Formula & Space group & Case & Functional & Remark & Result \\
\hline
Eu2OCl3 & C2/m & - & r2SCAN & - & electrons per atom (filled shells, Cl 3p) 5.4; band centre from the Fermi level (filled shells, Cl 3p) -3.70 eV \\
K2IrF6 & P-3m1 & - & r2SCAN & - & nearest neighbours (Ir–F) 1.95 Å; nearest neighbours (K–F) 2.79 Å \\
Sc$_2$SeS$_2$ & #71 & vacancy on the Sc sublattice (VSc) & r2SCAN with HSE06 band edges & further charges may be stable & zero phonon line (hole capture at charge 0) 1.15 eV; relaxation energy (hole capture at charge 0) 0.96 eV; mean phonon energy (hole capture at charge 0) 20 meV; lower bound on the Huang Rhys factor (hole capture at charge 0) 47.2; classical barrier to nonradiative capture (hole capture at charge 0) 0.01 eV \\
Au$_3$Mg$_4$As & #166 & - & r2SCAN & - & density of states within about 0.2 eV of the Fermi level 0.278 states/eV per atom \\
IrRhYGe$_2$ & #129 & - & r2SCAN & - & reflectance (450 nm) 44 %; reflectance (550 nm) 47 %; reflectance (633 nm) 50 %; reflectance (650 nm) 52 % \\
BaMgF4 & Cmcm & - & r2SCAN & - & formation energy -4.0 eV per atom \\
SnPb$_2$BeTe$_4$ & #10 & - & PBEsol & - & bulk modulus 49 GPa \\
Al$_5$Ru$_6$P & #71 & - & r2SCAN & - & shear modulus 121 GPa; Young's modulus 309 GPa; Poisson ratio 0.28; density 8.23 g/cm³; hydrostatic bulk modulus 231 GPa; universal anisotropy index 0.01 \\